Al4CoNd (Pmma)
functional: r2SCAN
plasma energy: 2.0 eV
root mean square Fermi speed: 0.33 ×10⁶ m/s
states of both spins at Fermi level: 0.24 per eV per atom
electron phonon coupling lambda: 0.26
transport electron phonon coupling: 0.24
phonon energy below which half of the transport coupling lies: 19 meV

La4Sb3 (I-43d)
functional: r2SCAN
plasma energy: 2.1 eV
root mean square Fermi speed: 0.21 ×10⁶ m/s
coupling weighted logarithmic mean phonon energy: 9.5 meV
coupling weighted root mean square phonon energy: 11 meV
lambda times mean square phonon energy: 79 meV²
phonon energy below which half of lambda lies: 9.4 meV

AlMgY (P-62m)
functional: r2SCAN
plasma energy (a): 1.4 eV
plasma energy (c): 2.4 eV